DFT results

| compound | space group | functional | magnetic moment per formula unit [μB] |
|---|---|---|---|
| La2Ni2In intermetallic | Pbam | r2SCAN | 0.00 |